{"compound": "MnSeO3", "space_group": "P2_1/c", "method": "r²SCAN+U", "formation energy relative to the convex hull [meV atom⁻¹]": 6, "mass density [g cm⁻³]": 4.03}
{"compound": "MgCs2S2", "space_group": "Ibam", "method": "r²SCAN+rVV10", "formation energy relative to the convex hull [meV atom⁻¹]": 0.0, "cohesive energy E_c [eV/atom]": 3.45, "mass density [g cm⁻³]": 3.58}
{"compound": "NaKRbBP2", "space_group": "C2/m", "method": "r²SCAN+rVV10", "formation energy relative to the convex hull [meV atom⁻¹]": 0.0, "cohesive energy E_c [eV/atom]": 3.24, "mass density [g cm⁻³]": 2.22}
{"compound": "Zr3La4O12", "space_group": "P1", "method": "r2SCAN meta-GGA", "formation energy relative to the convex hull [meV atom⁻¹]": 65, "cohesive energy E_c [eV/atom]": 7.24, "mass density [g cm⁻³]": 6.07}
{"compound": "NbTlF6", "space_group": "R-3", "method": "r2SCAN meta-GGA", "formation energy relative to the convex hull [meV atom⁻¹]": 27, "cohesive energy E_c [eV/atom]": 4.80, "mass density [g cm⁻³]": 4.43, "formation energy with SOC [eV/atom]": -3.047}
{"compound": "AmAl2S4", "space_group": "Cccm", "method": "r2SCAN meta-GGA", "formation energy relative to the convex hull [meV atom⁻¹]": 0.0, "cohesive energy E_c [eV/atom]": 4.61, "mass density [g cm⁻³]": 4.42, "formation energy with SOC [eV/atom]": -1.543}
{"compound": "PaKRb2S4", "space_group": "P2/m", "method": "r²SCAN+rVV10", "formation energy relative to the convex hull [meV atom⁻¹]": 28, "cohesive energy E_c [eV/atom]": 4.42, "mass density [g cm⁻³]": 3.94, "formation energy with SOC [eV/atom]": -1.709}
{"compound": "TbNdTl2Se4", "space_group": "P2/m", "method": "r²SCAN+rVV10", "remark": "4f levels left out", "formation energy relative to the convex hull [meV atom⁻¹]": 3, "mass density [g cm⁻³]": 7.23, "formation energy with SOC [eV/atom]": -1.560}
{"compound": "C14H17BrCl2N2S", "space_group": "P-1", "method": "r²SCAN+rVV10", "formation energy relative to the convex hull [meV atom⁻¹]": 181, "cohesive energy E_c [eV/atom]": 4.58, "mass density [g cm⁻³]": 1.64}
{"compound": "Mo2GaKO8", "space_group": "C2/c", "method": "r2SCAN meta-GGA", "formation energy relative to the convex hull [meV atom⁻¹]": 0.0, "cohesive energy E_c [eV/atom]": 5.31, "mass density [g cm⁻³]": 3.64}
{"compound": "CsRbRhF6", "space_group": "P3m1", "method": "r2SCAN meta-GGA", "formation energy relative to the convex hull [meV atom⁻¹]": 7, "cohesive energy E_c [eV/atom]": 3.81, "mass density [g cm⁻³]": 4.60}
{"compound": "C10H6Br2Cl2CuF2N2", "space_group": "P21/c", "method": "r²SCAN+rVV10", "formation energy relative to the convex hull [meV atom⁻¹]": 288, "cohesive energy E_c [eV/atom]": 4.72, "mass density [g cm⁻³]": 2.44}
{"compound": "AgKSe", "space_group": "P6_3/mmc", "method": "r²SCAN+rVV10", "formation energy relative to the convex hull [meV atom⁻¹]": 0.0, "cohesive energy E_c [eV/atom]": 3.07, "mass density [g cm⁻³]": 4.73, "measured": "AgKSe (PbFCl type, P4/nmm): density = 4.84 g/cm³ (X-ray density, X-ray diffraction)"}
{"compound": "InBeLiBr4", "space_group": "P2_1/m", "method": "r²SCAN+rVV10", "formation energy relative to the convex hull [meV atom⁻¹]": 34, "cohesive energy E_c [eV/atom]": 3.18, "mass density [g cm⁻³]": 4.02}
{"compound": "MgCe2Cs2Se6", "space_group": "C2/m", "method": "r²SCAN+rVV10", "formation energy relative to the convex hull [meV atom⁻¹]": 68, "cohesive energy E_c [eV/atom]": 4.27, "mass density [g cm⁻³]": 4.61}
{"compound": "C16H15FN2Pd", "space_group": "C2/c", "method": "r²SCAN+rVV10", "formation energy relative to the convex hull [meV atom⁻¹]": 224, "cohesive energy E_c [eV/atom]": 5.01, "mass density [g cm⁻³]": 1.73}
{"compound": "Bi2GaSe4Cl", "space_group": "C2/m", "method": "r²SCAN+rVV10", "formation energy relative to the convex hull [meV atom⁻¹]": 49, "cohesive energy E_c [eV/atom]": 3.14, "mass density [g cm⁻³]": 6.93, "formation energy with SOC [eV/atom]": -0.548}
{"compound": "ThTm3Rb3Te8", "space_group": "R-3m", "method": "r²SCAN+rVV10", "remark": "4f levels left out", "formation energy relative to the convex hull [meV atom⁻¹]": 6, "mass density [g cm⁻³]": 5.82, "formation energy with SOC [eV/atom]": -1.557}
{"compound": "AsCl5", "space_group": "Pmmn", "method": "r²SCAN+rVV10", "formation energy relative to the convex hull [meV atom⁻¹]": 20, "cohesive energy E_c [eV/atom]": 2.26, "mass density [g cm⁻³]": 2.55}
{"compound": "TlK3Br6", "space_group": "P2_1/c", "method": "r²SCAN+rVV10", "formation energy relative to the convex hull [meV atom⁻¹]": 4, "cohesive energy E_c [eV/atom]": 2.83, "mass density [g cm⁻³]": 3.91, "formation energy with SOC [eV/atom]": -1.422}
{"compound": "InBa3Ge", "space_group": "C2/m", "method": "r2SCAN meta-GGA", "formation energy relative to the convex hull [meV atom⁻¹]": 104, "cohesive energy E_c [eV/atom]": 2.99, "mass density [g cm⁻³]": 4.96}
{"compound": "MnK2H9", "space_group": "P-62m", "method": "r2SCAN meta-GGA", "formation energy relative to the convex hull [meV atom⁻¹]": 0.0, "cohesive energy E_c [eV/atom]": 2.34, "mass density [g cm⁻³]": 1.80}
{"compound": "Na4NpO11C3", "space_group": "Cc", "method": "r²SCAN+U", "formation energy relative to the convex hull [meV atom⁻¹]": 0.0, "mass density [g cm⁻³]": 3.80}
{"compound": "LaKP2Se6", "space_group": "P2_1/c", "method": "r²SCAN+rVV10", "formation energy relative to the convex hull [meV atom⁻¹]": 0.0, "cohesive energy E_c [eV/atom]": 3.86, "mass density [g cm⁻³]": 4.38}